Simulation summary

According to DFT (r2SCAN), Y6Zn5Sn (space group Immm, no. 71) has a mean Bader charge on yttrium atoms of 1.47 e, a mean Bader charge on zinc atoms of -1.40 e and a mean Bader charge on tin atoms of -1.85 e.
At the r2SCAN+rVV10 shifted to the HSE06 gap level, HfTeSe (space group C2/m) shows a refractive index n (λ → ∞) of 3.58, a high-frequency relative permittivity of 12.9, an index of refraction at 589 nm of 4.08, an optical birefringence (λ → ∞) of 0.883, a birefringence value (Δn) at λ = 589 nm of 1.724 and a lowest photon energy with direct absorption coefficient α_dir ≥ 1 μm⁻¹ of 1.10 eV.
According to DFT (r2SCAN), LaCu4 (space group I-4m2, no. 119) has a volume-specific absorption cross-section σ_abs/V of a small sphere in H₂O (400–700 nm) of 21 μm²/μm³ and a volume-specific absorption cross-section σ_abs/V of a small sphere in H₂O (700–1350 nm) of 4.3 μm²/μm³.
According to r2SCAN + SOC, GeAsSe (space group C2/m, no. 12) (remark: The undoped crystal's own electrons and holes change the coefficient by 10 μV/K or more up to 10¹⁸ per cm³ at 600 K and up to 10¹⁹ at 900 K, and the second set's often at heavier doping and lower temperature too. Those values, of which some even have their sign reversed, hang on the gap, and on giving electrons and holes the same relaxation time. r2SCAN usually makes a gap too narrow. HSE06 gives these bands a gap of 1.06 eV) has an undoped conductivity σ divided by scattering time τ at 600 K of 0.024 ×10¹⁸ per Ω m s and an undoped conductivity σ divided by scattering time τ at 900 K of 0.36 ×10¹⁸ per Ω m s.
At the hybrid DFT (HSE06) level, Mg38GeO40 (space group I4/m) shows a theoretical electronic band gap of 6.17 eV.
At the Boltzmann equation in r2SCAN+rVV10 level, ZnInAsTe (space group R3m, no. 160) shows a r2SCAN BTE coherent share of κ_lat at 300 K of 0.55 %, a ratio of maximum to minimum directional lattice thermal conductivity at 300 K from the Boltzmann transport equation with the r2SCAN functional of 1.25, a smallest principal value of the lattice thermal conductivity tensor at 300 K from the Boltzmann transport equation with r²SCAN of 10.55 W m⁻¹ K⁻¹, a mean relative phonon linewidth at 300 K (BTE, r2SCAN) of 1.58 % and a lattice thermal conductivity (κxx + κyy + κzz)/3 at 300 K (r2SCAN, BTE) of 12.34 W m⁻¹ K⁻¹.
At the r2SCAN+rVV10 level, Sr2YNpS6 (space group P21/c, no. 14) shows a net magnetic moment μ of 0.00 μB/atom.
According to r2SCAN+U, ScGaCr2O6 (space group R3) (at 600 K) has an a-axis lattice thermal conductivity of 7.6 W m⁻¹ K⁻¹, a lattice contribution to the b-axis thermal conductivity of 7.6 W m⁻¹ K⁻¹ and a lattice thermal conductivity κl in the c direction of 7.2 W m⁻¹ K⁻¹.
According to hybrid DFT (HSE06), BaZn2P2 (space group I4/mmm, no. 139) has a high-frequency relative permittivity of 9.72, a refractive index n of 3.12, a birefringence of 0.189, a sub-bandgap reflectance of 0.265 and an αel of 18.9 Å³ per formula unit.
At the DFT (r2SCAN) level, the neutral point defect V_Zn in ilmenite-type ZnSnO3 (Zn-rich) shows a formation energy of 7.08 eV.
According to DFT (r2SCAN), Ba2Rh2Sn (space group C2/c) has a ρλ along the worst axis of 49.7 ×10⁻¹⁶ Ω m².
At the DFT (PBEsol) level, VIrPd (space group P63/mmc, no. 194) (on the lattice of VIrCo) shows a lowest zone-centre optic mode frequency (negative when imaginary) of 120.0 cm-1.